Formula & Method & RPA energy of the ferromagnetic state relative to the most stable antiparallel order [meV per magnetic atom] \\
\hline
α-chromium tetrafluoride & derived from the RPA on the spins' coupling (on r²SCAN+U's orbitals) & 14 \\